1T-palladium disulfide, cell parameters taken from PdSe2
functional: BEEF-vdW
minimum optical phonon frequency ω_min at the Γ point (imaginary modes negative): 214.7 cm^-1

low-pressure magnesium boron nitride, Cu in an interstitial position
functional: r2SCAN, against HSE06's band edges
trap depth of the deepest defect level, relative to the nearest band edge: 0.37 eV